Calculated properties

InGa3PSbAs2 (Pmm2) by HISS -> volume 24 Å³ per atom